compound & space group & system & theory & result \\
\hline
LuWO$_4$ & P2/c & at 300 K & r2SCAN+U & median free path (heat carriers) 34 nm; median speed (heat carriers) 2.6 km/s; median lifetime (heat carriers) 12 ps \\
Nb$_3$WMo$_4$ & P4/mmm & - & PET-MAD-S 1.6 (machine-learned potential) & formation energy -0.08 eV per atom \\